LiFe2Co2P12 (C2/m) | a learned potential, quasi-harmonic to first order, at constant pressure, on a structure that the potential relaxed and DFT didn't | molar heat capacity Cp at room temperature using a machine-learning force field 354 J/(mol K)
AlB2-type ZrB2 | a learned potential, quasi-harmonic to first order, at constant pressure, on a structure that the potential relaxed and DFT didn't | molar heat capacity Cp at room temperature using a machine-learning force field 48.3 J/(mol K); vs measured: heat capacity 48.6 J/(mol K) (298 K)
eta-Hf3N2 (#166) | PET-OMAD, quasi-harmonic to first order, at constant pressure (on a structure that the potential relaxed and DFT didn't) | molar heat capacity Cp at room temperature using a machine-learning force field 104.0 J/(mol K)
HoCoPd8 (P4/m) | a learned potential, quasi-harmonic to first order, at constant pressure, on a structure that the potential relaxed and DFT didn't | molar heat capacity Cp at room temperature using a machine-learning force field 246 J/(mol K)
Mn2S3O12 (P212121) | a learned potential, quasi-harmonic to first order, at constant pressure, on a structure that the potential relaxed and DFT didn't | molar heat capacity Cp at room temperature using a machine-learning force field 269 J/(mol K)
ScF3 (#227) | PET-OMAD, quasi-harmonic to first order, at constant pressure (on a structure that the potential relaxed and DFT didn't) | molar heat capacity Cp at room temperature using a machine-learning force field 84.0 J/(mol K); vs measured: ScF3 (ReO3 type, Pm-3m): heat capacity 83.3 J/(mol K) (298 K)
LiTi3N4 (#65) | PET-OMAD, quasi-harmonic to first order, at constant pressure (on a structure that the potential relaxed and DFT didn't) | molar heat capacity Cp at room temperature using a machine-learning force field 144.0 J/(mol K)
NbPt3 (#59) | PET-OMAD, quasi-harmonic to first order, at constant pressure (on a structure that the potential relaxed and DFT didn't) | molar heat capacity Cp at room temperature using a machine-learning force field 98.8 J/(mol K)
LiHg2Zn (#63) | PET-OMAD, quasi-harmonic to first order, at constant pressure (on a structure that the potential relaxed and DFT didn't) | molar heat capacity Cp at room temperature using a machine-learning force field 101.6 J/(mol K)
ScNi2Pb (#225) | PET-OMAD, quasi-harmonic to first order, at constant pressure (on a structure that the potential relaxed and DFT didn't) | molar heat capacity Cp at room temperature using a machine-learning force field 100.0 J/(mol K)
NdNi2As2 (#139) | a learned potential, quasi-harmonic to first order, at constant pressure, on a structure that the potential relaxed and DFT didn't | molar heat capacity Cp at room temperature using a machine-learning force field 122.0 J/(mol K)
Li4UO5 (#87) | PET-OMat, quasi-harmonic to first order, at constant pressure, on a structure that the potential relaxed and DFT didn't | molar heat capacity Cp at room temperature using a machine-learning force field 209 J/(mol K)
Nd3Eu3B5O15 (#186) | a learned potential, quasi-harmonic to first order, at constant pressure, on a structure that the potential relaxed and DFT didn't | molar heat capacity Cp at room temperature using a machine-learning force field 447 J/(mol K)
Ho2AlGe2 (#127) | a learned potential, quasi-harmonic to first order, at constant pressure, on a structure that the potential relaxed and DFT didn't | molar heat capacity Cp at room temperature using a machine-learning force field 121.5 J/(mol K)
Nb4SnB2S (P-6m2) | PET-OMAD, quasi-harmonic to first order, at constant pressure (on a structure that the potential relaxed and DFT didn't) | molar heat capacity Cp at room temperature using a machine-learning force field 166.4 J/(mol K)
TcSiP (#12) | PET-OMAD, quasi-harmonic to first order, at constant pressure (on a structure that the potential relaxed and DFT didn't) | molar heat capacity Cp at room temperature using a machine-learning force field 63.6 J/(mol K)